Ca3Al2Sb4 [C2/c]; r2SCAN+rVV10; effective electron mass at 2° to the a* axis 0.52 mₑ; electron effective mass along the b axis 0.58 mₑ; electron effective mass m_e* at 2° from c 0.79 mₑ
Na4Ge2Se5 [P-1]; r2SCAN+rVV10; electron effective mass m_e* at 4° from a 0.37 mₑ; electron effective mass m_e* at 10° from the (001) normal 0.48 mₑ; effective electron mass at 6° to the b* axis 4.0 mₑ
Ba2SrTc2N6 [C2/m]; r2SCAN; effective electron mass in the c direction 0.87 mₑ; electron effective mass along the b axis 1.6 mₑ; electron effective mass perpendicular to the bc plane 7.0 mₑ
Ca(BF4)2 [C2/m]; r2SCAN+rVV10; effective electron mass at 8° to the a* axis 4.2 mₑ; electron effective mass along the b axis 5.2 mₑ; electron effective mass m_e* at 8° from c 6.3 mₑ
LaBiSe3 [P21/m]; r2SCAN+rVV10; electron effective mass along the b axis 0.34 mₑ; electron effective mass m_e* at 11° from a 0.58 mₑ; electron effective mass m_e* at 11° from the (001) normal 1.3 mₑ
C6H12F6N2OSi [P21]; r2SCAN+rVV10; electron effective mass along the b axis 2.3 mₑ
Li2AcBS4 [I-42m]; r2SCAN; electron eff. mass (ab plane) 0.52 mₑ; effective electron mass in the c direction 0.36 mₑ
Ag3Sc3HfSe8 [R-3m]; r2SCAN; electron eff. mass (ab plane) 0.90 mₑ; effective electron mass in the c direction 1.2 mₑ
C8H2CdCl2O4 [P21/c]; r2SCAN+rVV10; effective electron mass in the c direction 2.1 mₑ; electron effective mass along the b axis 12 mₑ
Sc2(CN2)3 (scandium carbodiimide) [R-3c]; r2SCAN; electron eff. mass (ab plane) 4.9 mₑ; effective electron mass in the c direction 1.0 mₑ
Ni2HfSnO6 [R3]; r2SCAN+U; electron eff. mass (ab plane) 0.40 mₑ; effective electron mass in the c direction 0.44 mₑ
PbCdS2 [R-3m]; r2SCAN; electron eff. mass (ab plane) 0.28 mₑ; effective electron mass in the c direction 0.20 mₑ
beta-tellurium(IV) oxide [Pbca]; r2SCAN+rVV10; electron effective mass along the b axis 0.30 mₑ; effective electron mass in the c direction 0.62 mₑ; electron effective mass along [100] 1.0 mₑ